Computed values

crystal	space group	functional	result
ZnCoP₂O₇	P2₁/c	r2SCAN+U	gap slope with pressure -4.4 meV/GPa; calculated gap slope with log volume 0.56 eV; calculated least direct gap slope with log volume 0.49 eV; log moment slope with log volume -0.01; hydrostatic bulk modulus 128 GPa
YVO₃	Imma	r2SCAN+U	gap slope with pressure 4.3 meV/GPa; calculated gap slope with log volume -0.78 eV; calculated least direct gap slope with log volume -0.04 eV; log moment slope with log volume 0.25; hydrostatic bulk modulus 180 GPa
Ga₄HCl₆	Pmn2₁	r2SCAN+rVV10	gap slope with pressure -138 meV/GPa; calculated gap slope with log volume 2.29 eV; calculated least direct gap slope with log volume 2.18 eV; hydrostatic bulk modulus 16.6 GPa
Sb6O7(SO4)2	Ccc2	r2SCAN	gap slope with pressure 28.9 meV/GPa; calculated gap slope with log volume -1.19 eV; hydrostatic bulk modulus 41.3 GPa
Sr₂CuO₂I₂	I4/mmm	r2SCAN+rVV10	gap slope with pressure 7.3 meV/GPa; calculated gap slope with log volume -0.20 eV; calculated least direct gap slope with log volume -2.03 eV; log moment slope with log volume 0.04; hydrostatic bulk modulus 27.7 GPa
BaSrF₄	P4/mmm	r2SCAN	gap slope with pressure 43.7 meV/GPa; calculated gap slope with log volume -2.92 eV; calculated least direct gap slope with log volume -3.79 eV; hydrostatic bulk modulus 66.8 GPa
K₂NbF₇	P2₁/c	r2SCAN	gap slope with pressure 3.2 meV/GPa; calculated gap slope with log volume -0.09 eV; calculated least direct gap slope with log volume -0.09 eV; hydrostatic bulk modulus 27.6 GPa
CaSnF6	Fm-3m	r2SCAN	gap slope with pressure 81.9 meV/GPa; calculated gap slope with log volume -5.05 eV; calculated least direct gap slope with log volume -5.05 eV; hydrostatic bulk modulus 61.7 GPa